Simulation summary

MnPt5Ga (space group #123) / DFT (r2SCAN) / magnetic moment: 4.30 μB per formula unit
WAl2 (space group I4/mmm) / DFT (r2SCAN) / magnetic moment: 0.00 μB per formula unit